Formula & Symmetry & Theory & Convex hull distance ΔE$_{hull}$ [meV atom⁻¹] & Cohesive energy E$_{c}$ [eV atom⁻¹] & Density of states at the Fermi level [per eV per atom] & Sommerfeld parameter γ from the bare DOS at E$_{F}$ [mJ/(mol K²)] & Volumetric mass density [g/cc] & ΔH$_{f}$ (incl. SOC) [eV atom⁻¹] \\
\hline
Sc2MnAuC & P4/mmm & r²SCAN & 0.0 & 5.15 & 0.33 & 3.85 & 7.35 & -0.700 \\
Zr5Sn2Ge2 & Cmce & r²SCAN & 84 & 5.49 & 0.62 & 13.23 & 7.20 & -0.743 \\